First-principles data

[PET-OMAD-S (machine-learned potential)] MoB in P6̄m2: enthalpy of formation = -0.08 eV per atom; vs measured: MoB (phase not stated): formation enthalpy -21 kcal/mol (298 K)
[DFT (r2SCAN)] TmMgAg₂Zn₂ in C222₁: enthalpy of formation = -0.26 eV per atom
[DFT (r2SCAN)] Ni₂ZnGaGe in P3m1: enthalpy of formation = -0.31 eV per atom
[DFT (r2SCAN)] Pb₂OF₂ in P4₂/nmc: enthalpy of formation = -2.05 eV per atom
[DFT (r2SCAN)] Rh₄Bi₂SbAs in Pm: enthalpy of formation = -0.34 eV per atom
[r²SCAN+U] K₂MnCrO₄ in I4̄: enthalpy of formation = -1.99 eV per atom
[rev-vdW-DF2] LaYTe3 in R3m: enthalpy of formation = -1.42 eV per atom
[DFT-PBE] Bi₂Si₂O₇ in P1̄: enthalpy of formation = -2.07 eV per atom
[r²SCAN+rVV10] Nd₂TcN₃ in Immm: enthalpy of formation = -1.26 eV per atom
[DFT (r2SCAN)] V3B3C in Cmcm: enthalpy of formation = -0.77 eV per atom
[DFT (r2SCAN)] MnRuAs in Pnma: enthalpy of formation = -0.36 eV per atom
[DFT-PBEsol] ScCuSn in P63mc: enthalpy of formation = -0.59 eV per atom
[DFT (r2SCAN)] RuCoSi2 in P4/mmm: enthalpy of formation = -0.44 eV per atom
[HSE06+D3] FrSbO₃ in P3̄1c: enthalpy of formation = -1.60 eV per atom
[r²SCAN+U+rVV10] KMnCl₄ in P1̄: enthalpy of formation = -1.60 eV per atom
[DFT (r2SCAN)] Nb6HgIn in Pm-3: enthalpy of formation = 0.03 eV per atom
[DFT-PBE] TiVO₂ in R3̄m: enthalpy of formation = -1.93 eV per atom
[DFT (LDA)] Mg₄Ni₃AgSb₄ in P4̄3m: enthalpy of formation = -0.42 eV per atom
[rSCAN] Mo3WTe8, sheet (remark: doubtful: it includes the strain energy of another functional's geometry): enthalpy of formation = -0.25 eV per atom
[PET-MAD-S 1.6 (machine-learned potential)] AgTiS2 in P-3m1: enthalpy of formation = -1.05 eV per atom
[PET-MAD-S 1.6+D3(BJ) (machine-learned potential)] CdHgZn2S4 in P3m1, 2 + 2 superlattice: enthalpy of formation = -0.77 eV per atom
[DFT (r2SCAN)] RbCdIn₂P₃ in P4₂/mmc: enthalpy of formation = -0.38 eV per atom
[r²SCAN+rVV10] Ca4Ga2N3H in P4mm: enthalpy of formation = -0.87 eV per atom
[r²SCAN+rVV10] PbB₂TeO₆ in R3̄: enthalpy of formation = -1.83 eV per atom